DFT results

At the r²SCAN+rVV10 level, TaO2Cl2 (space group P2/c) shows a magnetic moment per atom of 0.0 μ_B/atom.
At the r²SCAN+rVV10 level, PaLaN2Se (space group P2/m) shows a magnetic moment per atom of 0.0 μ_B/atom.
At the DFT (r2SCAN) level, LaBiNb2O8 (space group C2) shows a magnetic moment per atom of 0.0 μ_B/atom.
According to DFT (r2SCAN), lead bromide iodide (PbIBr) (space group Pnma) has a magnetic moment per atom of 0.0 μ_B/atom.
According to r²SCAN+rVV10, Na2Ta3O6 (space group P6322) has a magnetic moment per atom of 0.0 μ_B/atom.
According to DFT (r2SCAN), ordered Sr0.5Ca0.5NiP (space group P6_3/mmc) has a magnetic moment per atom of 0.0 μ_B/atom.
At the r²SCAN+rVV10 level, PbPt2I6 (space group C2/m) shows a magnetic moment per atom of 0.0 μ_B/atom.
At the DFT (r2SCAN) level, CsPbBi (space group C2221) shows a magnetic moment per atom of 0.0 μ_B/atom.
According to DFT (r2SCAN), Ni3Mn (space group I4/mmm) has a magnetic moment per atom of 1.4 μ_B/atom. As measured, Ni3Mn (Cu3Au type (L1_2), Pm-3m) has a saturation moment per atom of 1.02 μB.
According to DFT (PBE), TiCoAs (space group Pnma) has a magnetic moment per atom of 0.0 μ_B/atom.
At the DFT (r2SCAN) level, Mg2PdAg (space group Fm-3m) shows a magnetic moment per atom of 0.0 μ_B/atom.
At the DFT (r2SCAN) level, Ta2ZrMgO8 (space group C2/c) shows a magnetic moment per atom of 0.0 μ_B/atom.